First-principles data

HgCd4Se5 (R3m, rhombohedral) by HSE06+D3 => volume of the conventional unit cell (hexagonal axes) 834.6 Å³, number of atoms in the cell 30
Ti2Ag (I4/mmm) by r2SCANh => volume of the conventional unit cell 102.1 Å³, number of atoms in the cell 6
Ge4O2SBr2 (C2/m, monoclinic) by MACE-MPA-0 (machine-learned potential) => volume of the conventional unit cell 396.6 Å³, number of formula units Z 2
half-Heusler ScNiSb (F-43m, cubic) by r2SCAN => volume of the conventional unit cell 225.2 Å³, number of formula units Z 4
LaAu2Cd (Fm-3m, cubic) by PBEsol => volume of the conventional unit cell 357.0 Å³, number of atoms in the cell 16
HfTe (P-6m2) by PBEsol => volume of the conventional unit cell (2 atoms) 45.36 Å³
CaIn2Bi (P4mm, tetragonal) by r2SCAN+rVV10 => volume of the conventional unit cell 112.6 Å³, number of atoms in the cell 4, volume per atom 28.15 Å³
CuMnZrS4 (Imma, orthorhombic) by PET-OMat-S (machine-learned potential) => volume of the conventional unit cell (Z = 4) 534.1 Å³